compound, space group, theory, result
CsRbH4P2O8, Pm, DFT (PBE), unit cell volume 237.7 Å³; number of formula units Z 1
monoclinic Pd6AgAu3, P21/m, r2SCAN meta-GGA, unit cell volume 319.0 Å³; number of atoms in the cell 20